{"compound": "non-crystalline SiTaAlOxNy (Si:Ta:Al = 57:33:10, O:N = 83:17)", "method": "a learned potential", "density [g/cm³]": 4.133, "number density [atoms/nm³]": 67.384, "mean coordination of the cations": 4.355}
{"compound": "AsInNa2Te4", "space_group": "P2/m", "method": "r²SCAN", "density [g/cm³]": 5.251, "mean distance to the nearest neighbour [Å]": 3.014, "lattice constant a [Å]": 7.302, "lattice constant b [Å]": 4.270, "lattice constant c [Å]": 7.960, "β of the conventional cell [°]": 108.1}
{"compound": "non-crystalline Si0.87Ge0.13O2", "method": "r2SCAN+rVV10", "remark": "a learned potential made the glass", "density [g/cm³]": 2.443, "Young's modulus [GPa]": 62.138, "mean coordination of the cations": 4.005, "mean bond length [Å]": 1.636, "formation energy [eV/atom]": -2.805}
{"compound": "LiRhSn4", "space_group": "I4/mcm", "method": "r2SCAN+rVV10", "density [g/cm³]": 7.84, "energy above competing phases [meV/atom]": -21, "cohesive energy [eV/atom]": 3.91, "states at Fermi level [per eV per atom]": 0.20}
{"compound": "GeTh2", "space_group": "I4/mcm", "method": "r²SCAN", "density [g/cm³]": 10.62, "energy above competing phases [meV/atom]": -12, "cohesive energy [eV/atom]": 5.89, "states at Fermi level [per eV per atom]": 0.60}
{"compound": "A15 PtV3", "system": "(001) biaxial strain, ε = +2%", "method": "r²SCAN", "density [g/cm³]": 10.24, "mean distance to the nearest neighbour [Å]": 2.467, "shortest distance from Pt to its first shell of neighbours [Å]": 2.667, "longest distance from Pt to its first shell of neighbours [Å]": 2.725, "strain normal to the (001) plane [%]": -1.213}
{"compound": "non-crystalline Si0.94La0.06O1.97", "method": "r2SCAN+rVV10", "remark": "a learned potential made the glass; the cells have voids", "density [g/cm³]": 2.41}
{"compound": "BaB6O", "space_group": "P4/mmm", "method": "r²SCAN", "density [g/cm³]": 3.95, "energy above competing phases [meV/atom]": 148, "cohesive energy [eV/atom]": 6.09, "states at Fermi level [per eV per atom]": 0.04}
{"compound": "SSe2SnZn2", "space_group": "Imm2", "method": "r²SCAN", "density [g/cm³]": 5.856, "mean distance to the nearest neighbour [Å]": 2.594, "lattice constant a [Å]": 3.803, "lattice constant b [Å]": 5.699, "lattice constant c [Å]": 11.50, "mean distance from the Zn site to its 6 nearest neighbours [Å]": 2.707}
{"compound": "non-crystalline SiAlOxNy (Si:Al = 68:32, O:N = 68:32)", "method": "a learned potential", "density [g/cm³]": 2.694, "number density [atoms/nm³]": 80.526, "mean coordination of the cations": 4.072}
{"compound": "KNaNb2O6", "space_group": "P4mm", "system": "superlattice with 1/1 periodicity", "method": "HSE", "density [g/cm³]": 4.532, "mean distance to the nearest neighbour [Å]": 2.058, "lattice constant a [Å]": 3.933, "lattice constant c [Å]": 8.148, "mean distance from K to its 12 nearest neighbours [Å]": 2.840, "mean distance from Na to its 12 nearest neighbours [Å]": 2.801, "expt.": "K0.5Na0.5NbO3 (alloy, Amm2): density = 4.46 g/cm³ (hot-pressed, dense ceramic)"}
{"compound": "non-crystalline Ta0.58La0.42O2.08", "method": "r2SCAN+rVV10", "remark": "a learned potential made the glass", "density [g/cm³]": 7.328, "Young's modulus [GPa]": 89.320, "mean coordination of the cations": 6.542, "mean bond length [Å]": 2.231, "formation energy [eV/atom]": -3.387}
{"compound": "TiTa6V12WS38", "space_group": "P1", "method": "r²SCAN", "density [g/cm³]": 4.63, "energy above competing phases [meV/atom]": 22, "cohesive energy [eV/atom]": 5.08}
{"compound": "Au7NiPd3", "space_group": "Cm", "method": "GGA-PBEsol", "density [g/cm³]": 16.87, "energy above competing phases [meV/atom]": 40, "states at Fermi level [per eV per atom]": 0.55}
{"compound": "AlCsGe2Pd4", "space_group": "P4/mmm", "method": "r²SCAN", "density [g/cm³]": 6.94, "cohesive energy [eV/atom]": 4.00, "states at Fermi level [per eV per atom]": 0.454}
{"compound": "BaSe", "space_group": "Pm-3m", "method": "r2SCAN+rVV10", "density [g/cm³]": 5.82, "energy above competing phases [meV/atom]": 154, "cohesive energy [eV/atom]": 4.70, "expt.": "BaSe (B1, Fm-3m): density = 5.02 g/cm³; BaSe (Fm-3m): cohesive energy = 186 kcal/mol (six-coordinate structure)"}
{"compound": "Al8BC5", "space_group": "Cm", "method": "r2SCAN+rVV10", "density [g/cm³]": 2.88, "energy above competing phases [meV/atom]": 144, "cohesive energy [eV/atom]": 5.42, "states at Fermi level [per eV per atom]": 0.09}
{"compound": "ZrPtGe", "space_group": "F-43m", "method": "r²SCAN", "density [g/cm³]": 10.15, "cohesive energy [eV/atom]": 6.21}
{"compound": "PtRb2", "space_group": "Fm-3m", "method": "r²SCAN", "density [g/cm³]": 5.01, "energy above competing phases [meV/atom]": 123, "cohesive energy [eV/atom]": 2.41}
{"compound": "ReCoB", "space_group": "Pnma", "method": "r²SCAN", "density [g/cm³]": 14.48, "cohesive energy [eV/atom]": 6.37, "states at Fermi level [per eV per atom]": 0.62}
{"compound": "GaO", "space_group": "P42/m", "method": "r²SCAN", "density [g/cm³]": 4.29, "energy above competing phases [meV/atom]": 39, "cohesive energy [eV/atom]": 4.57}
{"compound": "S3TiTl2", "space_group": "C2/c", "method": "r2SCAN+rVV10", "density [g/cm³]": 5.97, "energy above competing phases [meV/atom]": 21, "cohesive energy [eV/atom]": 4.12}
{"compound": "amorphous Al63Hf16Zr16Si5 oxide", "method": "r2SCAN+rVV10", "remark": "a learned potential made the glass", "density [g/cm³]": 4.773, "Young's modulus [GPa]": 146.757, "mean coordination of the cations": 5.158, "mean bond length [Å]": 1.926, "formation energy [eV/atom]": -3.366}
{"compound": "K2LiYH6", "space_group": "Fm-3m", "method": "r²SCAN", "density [g/cm³]": 1.92, "cohesive energy [eV/atom]": 2.51}
{"compound": "As2CaGeO8", "space_group": "C2/m", "method": "r²SCAN", "density [g/cm³]": 4.338, "mean distance to the nearest neighbour [Å]": 1.760, "lattice constant a [Å]": 7.888, "lattice constant b [Å]": 5.381, "lattice constant c [Å]": 7.051, "β of the conventional cell [°]": 92.42}
{"compound": "BaHgSe2", "space_group": "Pnma", "method": "r²SCAN", "density [g/cm³]": 6.40, "energy above competing phases [meV/atom]": 30, "cohesive energy [eV/atom]": 3.22}
{"compound": "CsFe2O4Tl", "space_group": "P1", "method": "r2SCAN+rVV10", "density [g/cm³]": 5.62, "energy above competing phases [meV/atom]": 57, "cohesive energy [eV/atom]": 4.60}
{"compound": "InPdSb", "space_group": "Aem2", "method": "r²SCAN", "density [g/cm³]": 8.70, "energy above competing phases [meV/atom]": 53, "cohesive energy [eV/atom]": 3.40, "states at Fermi level [per eV per atom]": 0.34}
{"compound": "GeHf2SiZn2", "space_group": "C2/m", "method": "r²SCAN", "density [g/cm³]": 9.87, "energy above competing phases [meV/atom]": 34, "cohesive energy [eV/atom]": 4.52, "states at Fermi level [per eV per atom]": 0.35}
{"compound": "non-crystalline Ge5S81Te14", "method": "r2SCAN+rVV10", "remark": "a learned potential made the glass", "density [g/cm³]": 2.799, "Young's modulus [GPa]": 10.740, "mean coordination": 2.124, "mean bond length [Å]": 2.217, "formation energy [eV/atom]": 0.061}
{"compound": "Cu2HgO3", "space_group": "C2/c", "method": "r²SCAN", "density [g/cm³]": 8.56, "cohesive energy [eV/atom]": 3.40}
{"compound": "Au2Pd5Sb", "space_group": "I4/mmm", "method": "r²SCAN", "density [g/cm³]": 13.46, "energy above competing phases [meV/atom]": -4, "cohesive energy [eV/atom]": 4.01, "states at Fermi level [per eV per atom]": 0.48}